Within hybrid DFT (HSE06), InSiS<sub>3</sub> in R-3 is found to have a theoretical E<sub>gap</sub> of 2.26 eV.
Within r2SCAN+rVV10, Rb<sub>2</sub>PdBi<sub>2</sub> in Cmcm is found to have a theoretical E<sub>gap</sub> of 0.62 eV.